Calculated properties

Calculations on Br8 Mg1 Pb2 Zn1 (No. 12) with PET-MAD-S 1.6+D3(BJ) (machine-learned potential) yield a volume of the unit cell (24 atoms) of 730.5 Å³ and a volume per atom of 30.44 Å³. Calculations on CdI2-type ZrSe₂ with r2SCAN+rVV10 yield a volume of the unit cell (Z = 1) of 77.10 Å³. With DFT (PBEsol), we obtain for O4 Sb1 V1 (No. 88) a volume of the unit cell of 284.1 Å³ and a number of formula units Z of 4. Calculations on FeAl2Si (P63/mmc) with PET-OMat-S (machine-learned potential) yield a volume of the unit cell of 107.3 Å³ and a number of atoms in the cell of 8. With DFT (r2SCAN), we obtain for Ge1 Mo1 Zr1 (No. 62) a volume of the unit cell (Z = 4) of 209.6 Å³. With DFT (PBEsol), we obtain for Re1 Ru1 V2 (No. 225) a volume of the unit cell (16 atoms) of 213.6 Å³ and a volume per atom of 13.35 Å³. Calculations on Al1 Cs1 F3 (No. 107) with DFT (r2SCAN) yield a volume of the unit cell of 397.6 Å³, a number of formula units Z of 4 and a volume per atom of 19.88 Å³. With AM05, we obtain for Ba2 Mg1 S6 W1 (No. 225) a volume of the unit cell of 905.6 Å³ and a number of atoms in the cell of 40. Calculations on Ga2 Mg1 Se4 (No. 160) with hybrid DFT (HSE06) yield a volume of the unit cell (hexagonal axes) of 955.2 Å³ and a number of atoms in the cell of 42. With r2SCAN+rVV10, we obtain for Ac1 In3 (No. 221) a volume of the unit cell (Z = 1) of 115.8 Å³. Calculations on Co1 Mo2 W1 (No. 12) with EAM (force field) yield a volume of the unit cell of 241.2 Å³ and a number of formula units Z of 4. With DFT (PBE), we obtain for antifluorite Mg₂Pb a volume of the unit cell (Z = 4) of 331.7 Å³. With PET-MAD-S 1.6 (machine-learned potential), we obtain for Ag1 Ga1 Mg1 Se3 (No. 8) a volume of the unit cell of 305.1 Å³ and a number of formula units Z of 2. Calculations on Ga1 In3 Sc4 Sr4 (No. 107) with DFT (PBEsol) yield a volume of the unit cell of 726.6 Å³ and a number of formula units Z of 2. With r2SCAN+rVV10, we obtain for Au1 Ca1 Sb1 Sr1 (No. 216) a volume of the unit cell of 449.8 Å³, a number of atoms in the cell of 16 and a volume per atom of 28.11 Å³. Calculations on emplectite (CuBiS₂) with DFT (r2SCAN) yield a volume of the unit cell of 352.0 Å³ and a number of atoms in the cell of 16.